- discandium trisulfide (Sc2S3) (space group Fddd, no. 70), 0.5 GPa: DFT-PBEsol (remark: doubtful) electron band mass 0.40 mₑ